Simulation summary

## CuTi2S4 [Pm]
r²SCAN results
remark: the magnetic order is undecided
max. atomic moment: 0.40 μB
magnetisation μ0M: 0.09 T
magnitude of the spin polarization at the Fermi level: 84 %
energy of the lowest non-ferromagnetic order relative to the ferromagnetic state: -0.1 meV per magnetic atom

## P63/mmc NbSe2(0001) on P63mc AlN(10-10)
r2SCAN+rVV10 with HSE06 band edges results
remark: this method failed a lab check: a barrier's change between two metals on one substrate
n-SBH: 3.46 eV
p-SBH: 2.19 eV